DFT results

| crystal | space group | functional | largest electrons' part of the Pockels coefficient [pm/V] |
|---|---|---|---|
| Sr2Bi2O5 | Ima2, #46 | DFT (r2SCAN) | 0.76 |
| Ba2AgCuS2F2 | P-4m2, #115 | DFT (r2SCAN) | 0.11 |
| Sr3WO6 | Cc, #9 | DFT (r2SCAN) | 0.24 |
| AgBiCr2O8 | I-4, #82 | DFT (r2SCAN) | 2.29 |